* Ti2SrBaO6 in Fm-3m: PBEsol unit cell volume (40 atoms) 490.2 Å³, volume per atom 12.25 Å³
* Co7Ge2 in C2/m: r2SCAN unit cell volume (Z = 2) 202.5 Å³
* PbYO2Cl in I4mm: HSE06 unit cell volume 199.4 Å³, number of atoms in the cell 10
* RnF3 in P21/c: rVV10 unit cell volume (Z = 4) 301.7 Å³
* AgRb2Cs3Sb2 in R-3m: r2SCAN unit cell volume (hexagonal axes, Z = 3) 1054 Å³, volume per atom 43.93 Å³
* MgNa2Cl4 in Cmmm: r2SCAN unit cell volume (Z = 2) 336.6 Å³
* VW2C2Si in Amm2: PBEsol unit cell volume (Z = 2) 140.0 Å³, volume per atom 11.66 Å³
* TiAsS4 in P2/m: BEEF-vdW unit cell volume 132.4 Å³, number of atoms in the cell 6, volume per atom 22.07 Å³